Calculated properties

tetragonal GaTi₂LaC (P4/mmm, tetragonal); DFT-HSE06; spin polarisation near the Fermi level: 52.91 %; highest spin magnetic moment among all atomic sites: 0.875 Bohr magnetons
monoclinic Ti₂PbO₆ (C2/m, monoclinic); HSEsol; net spin moment: 0.00 μB/atom
Lu4B3C4 (P-1); DFT-r2SCAN; density of electronic states at εF: 0.16 per eV per atom
Ti5Mo (P4/mmm); DFT-r2SCAN; bulk resistivity times mean free path along the axis where the product is largest: 23.7 ×10⁻¹⁶ Ω m²
orthorhombic InBiS₂ (Cmcm, orthorhombic); DFT-r2SCAN; compression modulus: 31 GPa
Fe2P-type Pt₂Ge; optB86b-vdW; net spin moment: 0.00 μB/atom
orthorhombic SnSrBa₂S₄ (Imma, orthorhombic), conduction electrons; HSE06+SOC; thermoelectric power (TEP) at 300 K with doping of 1e+18 per cubic centimetre: -402 μV/K; thermoelectric power (TEP) at 300 K with doping of 1e+19 per cubic centimetre: -214 μV/K; thermoelectric power (TEP) at 300 K with doping of 1e+20 per cubic centimetre: -96 μV/K; thermoelectric power (TEP) at 300 K with doping of 1e+21 per cubic centimetre: -43 μV/K
fergusonite NbSmO₄, at a temperature of 600 K; DFT-r2SCAN; heat-carrier mean free path (median): 5.4 nm; median vg of heat-carrying phonons: 2.9 km s⁻¹; τ_median of heat-conducting phonons: 1.8 ps
monoclinic CoZnF₅ (C2/c, monoclinic); r2SCAN+U; band gap pressure coefficient: -1.3 meV/GPa; calculated band-gap deformation potential dE_g/d ln V: 0.12 eV; calculated logarithmic volume derivative of the minimum direct bandgap: 0.07 eV; volume dependence of the magnetic moment, ∂ln m/∂ln V: 0.04; bulk modulus under hydrostatic loading: 87.1 GPa
monoclinic GaBrCl (C2/m, monoclinic); r2SCAN+rVV10; rigidity modulus: 9.4 GPa; elastic modulus (E): 23.4 GPa; Poisson's ratio σ: 0.24; crystallographic density Dx: 3.55 g cm⁻³; bulk modulus under hydrostatic loading: 11.3 GPa; universal anisotropic index: 2.2
triclinic Al₂ZnSe₃S (P1, triclinic), conduction electrons; r2SCAN+SOC; peak thermoelectric power factor per relaxation time at 300 K: 9.3 ×10¹⁰ W/(m K² s); peak thermoelectric power factor per relaxation time at 600 K: 32 ×10¹⁰ W/(m K² s); peak thermoelectric power factor per relaxation time at 900 K: 60 ×10¹⁰ W/(m K² s)
bixbyite In₂O₃ (Ia3̄, cubic), Hᵢ; DFT-HSE06; magnetic moment (q = +1): 0 Bohr magnetons